Boltzmann equation in the hybrid HSE06 run on tetragonal SnGe₂O₆ (P4₂/mnm), temperature: 300, grain: 20 finished: average lattice thermal conductivity at 300 K from the Boltzmann transport equation (HSE06) = 24.61 W/mK, lowest directional lattice thermal conductivity at 300 K from the Boltzmann transport equation with HSE06 = 22.68 W/mK, κ_L,max/κ_L,min at 300 K (HSE06, BTE) = 1.25, average phonon broadening relative to mode frequency at 300 K from the BTE with the HSE06 hybrid functional = 1.01 %, fractional contribution of the wave-like channel to κ_ph at T = 300 K (BTE, HSE06 force constants) = 2.03 %, average lattice thermal conductivity at 300 K for a grain size of 20 nm (HSE06) = 8 W/mK
DFT (r2SCAN) run on TiCu2Au2 (C2/m) finished: Re ε_r at 633 nm wavelength = 3.4, imaginary part of the dielectric function at 633 nm = 22